BiAg₂Cs₄Sb [Amm2]
functional: r²SCAN+rVV10
formation energy: -0.5 eV/atom

CoCa₁₆Si₇O₃₂ [P1]
functional: r²SCAN0
formation energy: -3.2 eV/atom